{"formula": "NaInW2O8 (sodium indium tungstate)", "sg": "P2/c", "case": "T = 600 K", "xc": "r2SCAN", "ω at 50% κph accumulation (100 nm grains) [1/cm]": 63, "ω at 90% κph accumulation (100 nm grains) [1/cm]": 317}
{"formula": "matlockite-type SrClF", "sg": "P4/nmm", "case": "F on Cl's site, in the growth that favours it most", "xc": "r2SCAN with HSE06 band edges", "formation energy in the 0 charge state with the Fermi level at the valence band maximum [eV]": 0.67, "formation energy in the -1 charge state with the Fermi level at the valence band maximum [eV]": 7.89, "formation energy in the -2 charge state with the Fermi level at the valence band maximum [eV]": 15.45}
{"formula": "Na2Ti(BO3)2", "sg": "C2/m", "xc": "r2SCAN", "calculated min. direct gap [eV]": 2.78}
{"formula": "CrRu4Ga3", "sg": "I4/mmm", "case": "double counting: fixed, kelvin: 600", "xc": "PBEsol+DMFT at 600 K with a fixed double counting", "proportion of states on the magnetic ions at the poorer edge of the DMFT band gap, defined as 0 if the gap is absent or set by a broad band [%]": 0.00}